compound  symmetry  method  magnetic moment per formula unit [μB]
cubic Ba₂TiRuO₆  Fm-3m  optB86b-vdW  2.03